Computed values

Calculations on hexagonal Ti2SbP2 (No. 194) with rev-vdW-DF2 yield a unit cell volume (10 atoms) of 196.1 Å³ and a volume per atom of 19.61 Å³. With r²SCAN, we obtain for Rb2Cu2TiS4 (P42/mcm) a unit cell volume of 415.8 Å³, a number of atoms in the cell of 18 and a volume per atom of 23.10 Å³. Calculations on monoclinic WIn15Sb8P8 (No. 5) with r²SCAN+rVV10 yield a unit cell volume of 1880 Å³ and a number of atoms in the cell of 64. Calculations on tetragonal In4Sn2GaBi (No. 115) with PBEsol yield a unit cell volume (8 atoms) of 205.8 Å³ and a volume per atom of 25.73 Å³.